{"compound": "tantalum cobalt arsenide Ta4Co5As5", "space_group": "#82", "method": "DFT (r2SCAN)", "energy above hull [meV/atom]": 0.0, "cohesive energy [eV/atom]": 5.43, "density [g/cm³]": 10.43, "formation energy with spin-orbit coupling [eV/atom]": -0.440}
{"compound": "zinc-blende GeSi", "method": "DFT (r2SCAN)", "strain at the best match to Si(111) that keeps its symmetry [%]": 1.9, "smallest cell that fits Si(111) within 2% [Å²]": 13, "strain at the best simple match to Si(111) that keeps its symmetry [%]": 1.9, "strain at the best simple match to Si(111) [%]": 1.9}